First-principles data

formula & space group & theory & result \\
\hline
perovskite europium manganite & - & LAK & spin moment per Eu atom 6.34 μB; spin moment per Mn atom 3.18 μB \\
EuPO4 & P21/c & PBE0 & spin moment per Eu atom 5.92 μB \\